DFT results

Task: estimate the GW (G₀W₀@r2SCAN) result for TaRbF$_6$ (space group #225).
Answer: computed E$_g$^dir 11.41 eV